formula & space group & case & functional & result \\
\hline
4H hexagonal Ag & - & biaxially strained by -2% in the (0001) plane & DFT (PBEsol) & wavenumber of the lowest-lying optical phonon at the Brillouin zone centre (negative if imaginary) 49.66 1/cm \\
Co$_4$AgSn$_5$ & P4/mmm & - & DFT (PBEsol) & wavenumber of the lowest-lying optical phonon at the Brillouin zone centre (negative if imaginary) -30.75 1/cm \\
ordered Cs$_{0.8}$Li$_{0.2}$I & R$\bar{3}$m & - & DFT (PBEsol) & wavenumber of the lowest-lying optical phonon at the Brillouin zone centre (negative if imaginary) -95.31 1/cm; orientationally averaged electronic relative permittivity ε$_r$,∞ 3.119; orientationally averaged refractive index in the long-wavelength limit 1.766; optical anisotropy Δn (n$_e$ − n$_o$) 0.020 \\
IrGe$_2$ & I4/mcm & - & HSE06 hybrid DFT & wavenumber of the lowest-lying optical phonon at the Brillouin zone centre (negative if imaginary) 76.53 1/cm \\
In2Al2PSb3 & P-4m2 & - & N12 & wavenumber of the lowest-lying optical phonon at the Brillouin zone centre (negative if imaginary) 45.65 1/cm \\
WPdPt & Cmcm & biaxially strained by +1.2% in the (100) plane & DFT (PBEsol) & wavenumber of the lowest-lying optical phonon at the Brillouin zone centre (negative if imaginary) 82.04 1/cm \\
MgHg3SSe2Te & Cm & - & SevenNet-l3i5+D3(BJ) (machine-learned potential) & wavenumber of the lowest-lying optical phonon at the Brillouin zone centre (negative if imaginary) 12.98 1/cm \\
PdAu2Zn2 & R-3m & -1% biaxial strain in the (0001) plane & r2SCAN meta-GGA & wavenumber of the lowest-lying optical phonon at the Brillouin zone centre (negative if imaginary) 95.91 1/cm \\